{"formula": "Cd3Ga2SnO8", "sg": "Cm", "xc": "DFT (LDA)", "unit cell volume (28 atoms) [Å³]": 348.9}